LDA predicts that CaGe<sub>2</sub>As<sub>2</sub> (C2/m) has a DOS within ~0.4 eV of E<sub>F</sub> of 0.088 states/eV per atom and a highest Gamma-point phonon wavenumber of the calculated cell of 230.1 cm⁻¹.
PBEsol gives Hg<sub>2</sub>BiSbAs<sub>2</sub> (Pc) (2/2 superlattice) (remark: doubtful: the k-mesh, or the interpolation on it, may be too coarse) a DOS within ~0.4 eV of E<sub>F</sub> of 0.283 states/eV per atom.
HSE06 gives a neutral Zn monovacancy in Zr<sub>3</sub>Pd<sub>2</sub>Zn (P4mm) (24 atoms per supercell) a DOS within ~0.4 eV of E<sub>F</sub> of 0.648 states/eV per atom.
LDA predicts that a Cd atom occupying an Ag lattice site (site 3 of 3) in CoAg (P-3m1) (16.7% Cd doping) has a DOS within ~0.4 eV of E<sub>F</sub> of 0.878 states/eV per atom, a spin polarisation near the Fermi level of -55.02 %, a net spin magnetisation per cell of 9.458 μB and a maximum atom-resolved spin moment of 1.677 μB.
PBEsol gives a P atom occupying a S lattice site in a sheet of manganese disulphide (1 out of 24) (remark: doubtful: the moment doesn't fit the electron count, so bands are partly filled on this k-mesh) a DOS within ~0.4 eV of E<sub>F</sub> of 0.394 states/eV per atom, a spin polarisation near the Fermi level of -26.16 %, a net spin magnetisation per cell of 31.82 μB and a maximum atom-resolved spin moment of 2.593 μB.
OFR2 gives vanadium hemicarbide (Pnma) a DOS within ~0.4 eV of E<sub>F</sub> of 0.516 states/eV per atom.
BEEF-vdW gives a Cu atom occupying an Ir lattice site (next to 12 Ir) in Ir<sub>3</sub>Rh (P4/mmm) (1 out of 24) a DOS within ~0.4 eV of E<sub>F</sub> of 1.089 states/eV per atom.
AM05 gives Rb<sub>2</sub>MnFeC<sub>6</sub>N<sub>6</sub> (Fm-3m) (under uniaxial strain of +1% in the [111] direction) a DOS within ~0.4 eV of E<sub>F</sub> of 0.269 states/eV per atom, a spin polarisation near the Fermi level of -88.76 % and a maximum atom-resolved spin moment of 0.871 μB.
OFR2 gives TiV3SSe7 (Pm) (on the lattice of TiMo3SSe7) a DOS within ~0.4 eV of E<sub>F</sub> of 0.346 states/eV per atom, a spin polarisation near the Fermi level of 42.53 % and a maximum atom-resolved spin moment of 1.013 μB.
LDA predicts that Nb<sub>2</sub>MoAl (Fm-3m) has a DOS within ~0.4 eV of E<sub>F</sub> of 0.912 states/eV per atom.
r2SCAN predicts that a neutral Rh monovacancy in TiRh<sub>2</sub>Sn (I4/mmm) (32 atoms per supercell) (remark: doubtful: the average over energy may be far from the value at the Fermi level itself, and can even change the other way) has a DOS within ~0.4 eV of E<sub>F</sub> of 0.431 states/eV per atom.
r²SCAN+rVV10 gives a neutral Al vacancy in Ti3Al (I4/mmm) (36-atom cell) a DOS within ~0.4 eV of E<sub>F</sub> of 1.043 states/eV per atom.